compound, symmetry, theory, result
Ti2GaSi, P21/m, r²SCAN, bare intraband plasma frequency ħω_p 3.35 eV; lowest bare plasma energy over all polarisations 2.58 eV; lowest-energy plasmon 17.51 eV; solar absorptance of an opaque sample 47 %; visible light transmittance of a 10 nm film 24 %; hyperbolic window width 0.00 eV
I3N2PSr6, C2/m, HSE06, theoretical minimum direct energy gap 2.64 eV; theoretical fundamental gap including spin–orbit effects 2.64 eV; theoretical minimum direct band gap with spin-orbit coupling 2.64 eV